DFT results

At the DD-RSH-CAM level, Bi1 F6 Hg1 Li1 [P3] shows a calculated lowest direct band-gap energy E$_{dir}$ of 7.614 eV.